Calculated properties

We ran rev-vdW-DF2 on K₂Ca(CO₃)₂ (R3̄m) and found that its total magnetic moment is 0.00 μB per formula unit.